PET-OMat-S (machine-learned potential) gives AlCoCu (I4mm, no. 107) a unit cell volume (Z = 2) of 71.65 Å³.
SevenNet-0 (machine-learned potential) predicts that TaV8Zr3 (R3m, no. 160) has a unit cell volume (hexagonal axes, Z = 3) of 583.2 Å³.
PBEsol gives Ba2O6YZr (C2/m, no. 12) a unit cell volume of 310.2 Å³ and a number of atoms in the cell of 20.
PBEsol gives F6GeLiRb (P312, no. 149) a unit cell volume (9 atoms) of 139.1 Å³.
PBE predicts that BaEr2NiO5 (Immm, no. 71) has a unit cell volume (18 atoms) of 244.4 Å³.
SevenNet-l3i5 (machine-learned potential) predicts that Al2Ca3GaNbO14Si2 (C2, no. 5) has a unit cell volume of 573.3 Å³, a number of formula units Z of 2 and a volume per atom of 12.46 Å³.
r2SCAN gives IRhSe (F-43m, no. 216) a unit cell volume of 1305 Å³ and a number of formula units Z of 16.
r2SCAN gives yttrium chloride (C2/m, no. 12) a unit cell volume (Z = 4) of 513.4 Å³.
rMS-RPBEl predicts that Pd2Ga3 (P63/mmc) has a unit cell volume (Z = 2) of 171.3 Å³.
PBEsol predicts that Au3In2Sn (C2/m, no. 12) has a unit cell volume (Z = 2) of 249.8 Å³.
revPBE gives wurtzite aluminum nitride a unit cell volume (Z = 2) of 43.16 Å³ and a volume per atom of 10.79 Å³.
SCAN predicts that PbTe5Zn4 (I4/mmm, no. 139) has a unit cell volume of 510.1 Å³ and a number of atoms in the cell of 20.
HSE06 predicts that SrPdSn3 (Fmm2) has a unit cell volume (Z = 4) of 524.8 Å³.
MACE-MPA-0 (machine-learned potential) predicts that KInSi2O6 (C2/c) has a unit cell volume of 512.7 Å³ and a number of atoms in the cell of 40.
r²SCAN+rVV10 predicts that C14Cl4F6N4 (P-1, no. 2) has a unit cell volume of 368.8 Å³ and a number of formula units Z of 1.
AM05 predicts that sulvanite-type copper niobium selenide has a unit cell volume of 177.9 Å³ and a number of atoms in the cell of 8.
PBE gives Se5Ta2 (I4/mmm, no. 139) a unit cell volume of 559.5 Å³ and a number of atoms in the cell of 14.
r2SCAN gives Pd3Sb (Pmmn, no. 59) a unit cell volume of 129.8 Å³ and a number of formula units Z of 2.
BLYP predicts that chromium(II) sulfide (C2/c, no. 15) has a unit cell volume of 142.7 Å³, a number of atoms in the cell of 8 and a volume per atom of 17.84 Å³.
SevenNet-l3i5 (machine-learned potential) gives SnSi2O6 (C222) a unit cell volume (Z = 2) of 297.9 Å³.
r²SCAN+SOC predicts that IrPt (Pmmn, no. 59) has a unit cell volume (Z = 2) of 59.01 Å³.
r2SCAN predicts that Cu3Fe2O12Te2 (P1, no. 1) has a unit cell volume (Z = 1) of 202.3 Å³.
PBEsol gives TaSi7C4Ge4 (P3m1) a unit cell volume of 234.6 Å³ and a number of atoms in the cell of 16.
SOGGA predicts that Ge3O8Sn (R-3, no. 148) has a unit cell volume (hexagonal axes, 36 atoms) of 333.0 Å³ and a volume per atom of 9.251 Å³.
r2SCAN gives BeGaRu3Si (P3m1, no. 156) a unit cell volume of 73.44 Å³, a number of formula units Z of 1 and a volume per atom of 12.24 Å³.
CHGNet 0.3.0 (machine-learned potential) gives NiAs-type nickel(II) telluride (P63/mmc, no. 194) a unit cell volume (Z = 2) of 73.73 Å³ and a volume per atom of 18.43 Å³.
PET-OMat-S (machine-learned potential) gives AsGaNi5 (P4/mmm, no. 123) a unit cell volume of 85.78 Å³ and a number of formula units Z of 1.
optB88-vdW gives rock-salt tin telluride (Fm-3m, no. 225) a unit cell volume of 263.9 Å³, a number of formula units Z of 4 and a volume per atom of 32.99 Å³.
GFN1-xTB (tight binding) gives Se8TaW3 (Imm2, no. 44) a unit cell volume of 444.6 Å³ and a number of formula units Z of 2.
r²SCAN+rVV10 gives Ni2Se3 (R-3m, no. 166) a unit cell volume (hexagonal axes, Z = 6) of 522.5 Å³ and a volume per atom of 17.42 Å³.
r²SCAN+SOC predicts that MoN3Ta2 (P-62c, no. 190) has a unit cell volume (12 atoms) of 134.4 Å³.
PET-OMAD-S+D3(BJ) (machine-learned potential) predicts that magnesium tin nitride (P3m1, no. 156) has a unit cell volume of 54.92 Å³ and a number of formula units Z of 1.